Simulation summary

Compound	Symmetry	System	Method	Result
Li2AlIrO4 (lithium aluminum iridium oxide)	No. 10	-1% biaxial strain in the (100) plane	r²SCAN	lowest optical-branch frequency at the BZ center (negative for an imaginary mode) 142.5 cm-1; average high-frequency dielectric constant 4.127; direction-averaged n(0) 2.031
Ba2NdRuO6 (barium neodymium ruthenium oxide)	No. 12	at 300 K	r²SCAN	κph ∥ a 2.1 W/mK; LTC along the b-axis 2.0 W/mK; c-axis lattice thermal conductivity 2.2 W/mK
CsRbLi2Br3Cl	Amm2	-	PET-OMat-S (machine-learned potential)	enthalpy of formation -1.84 eV per atom
Sr3Pt4As4 (strontium platinum arsenide)	No. 47	-	r²SCAN	unscreened Drude plasma energy 3.03 eV; smallest principal Drude plasma energy ħω_p 2.48 eV; lowest plasmon energy 13.68 eV; plasmonic quality factor −ε1/ε2 at 633 nm 0.05; solar absorptance of an opaque sample 54 %; light transmittance τv of a 10 nm layer 43 %